First-principles data

According to DFT (PBEsol), InGaAl2SbAs3 (space group Cm) has an average bond length from As to its 6 closest atoms of 2.693 angstrom and an average bond length from Sb to its 6 closest atoms of 2.927 angstrom.